Simulation summary

We ran r2SCAN+U on VMgBaF6 (space group P-31c, No. 163) and found that its phonon entropy at 50 K is 26.1 J/(mol K), its phonon entropy at 100 K is 72.9 J/(mol K), its phonon entropy at 200 K is 163.8 J/(mol K), its phonon entropy at 298 K is 235.8 J/(mol K), its phonon entropy at 600 K is 379.8 J/(mol K) and its phonon entropy at 1000 K is 491.4 J/(mol K). When NaNi(SO4)F·2H2O (space group P21/m) is calculated with r2SCAN+U, the phonon entropy at 50 K is 17 J/(mol K), the phonon entropy at 100 K is 60 J/(mol K), the phonon entropy at 200 K is 147 J/(mol K), the phonon entropy at 298 K is 221 J/(mol K), the phonon entropy at 600 K is 389 J/(mol K) and the phonon entropy at 1000 K is 535 J/(mol K).